Within r2SCAN+rVV10, K2LaBiTe4 [P2/m] is found to have a C_v(50 K) of 116.8 J/(mol K), a C_v(100 K) of 171.2 J/(mol K), a C_v(200 K) of 192.0 J/(mol K), a C_v(298 K) of 196.0 J/(mol K), a C_v(600 K) of 198.4 J/(mol K) and a C_v(1000 K) of 199.2 J/(mol K).